orthorhombic AuLaSrS3 (space group No. 63), conduction-band electrons; HSE06 with spin–orbit coupling; maximum power factor divided by relaxation time at 300 K 6.3 ×10¹⁰ W/(m K² s); maximum power factor divided by relaxation time at 600 K 18 ×10¹⁰ W/(m K² s); maximum power factor divided by relaxation time at 900 K 31 ×10¹⁰ W/(m K² s)
monoclinic PdSO3 (space group No. 11), positive charge carriers (holes); r2SCAN with spin–orbit coupling (remark: The undoped crystal's own electrons and holes change the coefficient by 10 μV/K or more up to 10¹⁹ per cm³ at 900 K, and the second set's often at heavier doping and lower temperature too. Those values hang on the gap, and on giving electrons and holes the same relaxation time. r2SCAN usually makes a gap too narrow. HSE06 gives these bands a gap of 2.38 eV); maximum power factor divided by relaxation time at 300 K 12 ×10¹⁰ W/(m K² s); maximum power factor divided by relaxation time at 600 K 26 ×10¹⁰ W/(m K² s); maximum power factor divided by relaxation time at 900 K 33 ×10¹⁰ W/(m K² s)
orthorhombic MoV2O8 (space group No. 35), conduction-band electrons; r2SCAN with spin–orbit coupling (remark: The undoped crystal's own electrons and holes change the coefficient by 10 μV/K or more up to 10¹⁸ per cm³ at 900 K, and the second set's often at heavier doping and lower temperature too. Those values hang on the gap, and on giving electrons and holes the same relaxation time. r2SCAN usually makes a gap too narrow. HSE06 gives these bands a gap of 2.12 eV); maximum power factor divided by relaxation time at 300 K 8.3 ×10¹⁰ W/(m K² s); maximum power factor divided by relaxation time at 600 K 21 ×10¹⁰ W/(m K² s); maximum power factor divided by relaxation time at 900 K 29 ×10¹⁰ W/(m K² s)
trigonal Ca2BaO3 (space group No. 164), positive charge carriers (holes); r2SCAN with spin–orbit coupling; maximum power factor divided by relaxation time at 300 K 21 ×10¹⁰ W/(m K² s); maximum power factor divided by relaxation time at 600 K 47 ×10¹⁰ W/(m K² s); maximum power factor divided by relaxation time at 900 K 53 ×10¹⁰ W/(m K² s)